r²SCAN run on erbium ruthenate pyrochlore, calculated at 300 K finished: frequency below which heat is carried in 100 nm grains (50%) = 61 cm-1, frequency below which heat is carried in 100 nm grains (90%) = 261 cm-1
r²SCAN run on rhombohedral ScKS2 (No. 166), calculated at 600 K finished: frequency below which heat is carried in 100 nm grains (50%) = 106 cm-1, frequency below which heat is carried in 100 nm grains (90%) = 245 cm-1
r²SCAN run on ErVO4 (I41/amd), at 600 K finished: frequency below which heat is carried in 100 nm grains (50%) = 74 cm-1, frequency below which heat is carried in 100 nm grains (90%) = 329 cm-1
r2SCAN+rVV10 run on trigonal Bi2Sr2Se5 (No. 164), calculated at 300 K finished: frequency below which heat is carried in 100 nm grains (50%) = 49 cm-1, frequency below which heat is carried in 100 nm grains (90%) = 129 cm-1
r2SCAN+U run on triclinic NiGaB2O6 (No. 2), calculated at 300 K finished: frequency below which heat is carried in 100 nm grains (50%) = 137 cm-1, frequency below which heat is carried in 100 nm grains (90%) = 316 cm-1
r²SCAN run on orthorhombic Mn2LaSiN (No. 63), calculated at 600 K finished: frequency below which heat is carried in 100 nm grains (50%) = 80 cm-1, frequency below which heat is carried in 100 nm grains (90%) = 193 cm-1
r2SCAN+rVV10 run on Sr3Ca3As4P2 (P-62m), at 600 K finished: frequency below which heat is carried in 100 nm grains (50%) = 57 cm-1, frequency below which heat is carried in 100 nm grains (90%) = 116 cm-1
r²SCAN run on triclinic BaH2SiP4O14 (No. 2), calculated at 600 K finished: frequency below which heat is carried in 100 nm grains (90%) = 576 cm-1
r2SCAN+rVV10 run on zincblende manganese telluride, calculated at 300 K finished: frequency below which heat is carried in 100 nm grains (50%) = 39 cm-1, frequency below which heat is carried in 100 nm grains (90%) = 84 cm-1
r²SCAN run on half-Heusler SnPdTi, calculated at 600 K finished: frequency below which heat is carried in 100 nm grains (50%) = 71 cm-1, frequency below which heat is carried in 100 nm grains (90%) = 132 cm-1
r2SCAN+rVV10 run on tetragonal Zn2CdMgSe4 (No. 121), calculated at 300 K finished: frequency below which heat is carried in 100 nm grains (50%) = 47 cm-1, frequency below which heat is carried in 100 nm grains (90%) = 122 cm-1
r2SCAN+rVV10 run on tetragonal ZrCu4Te4 (No. 121), calculated at 300 K finished: frequency below which heat is carried in 100 nm grains (50%) = 42 cm-1, frequency below which heat is carried in 100 nm grains (90%) = 78 cm-1
r2SCAN+U run on monoclinic PtMnSbO6 (No. 15), calculated at 300 K finished: frequency below which heat is carried in 100 nm grains (50%) = 98 cm-1, frequency below which heat is carried in 100 nm grains (90%) = 242 cm-1
r2SCAN+rVV10 run on Rb2In2As2O (C2/m), at 300 K finished: frequency below which heat is carried in 100 nm grains (50%) = 43 cm-1, frequency below which heat is carried in 100 nm grains (90%) = 114 cm-1
r²SCAN run on orthorhombic AuGeS (No. 31), calculated at 600 K finished: frequency below which heat is carried in 100 nm grains (50%) = 48 cm-1, frequency below which heat is carried in 100 nm grains (90%) = 143 cm-1
r²SCAN run on rhombohedral RuAgCa2O6 (No. 146), calculated at 600 K finished: frequency below which heat is carried in 100 nm grains (50%) = 65 cm-1, frequency below which heat is carried in 100 nm grains (90%) = 173 cm-1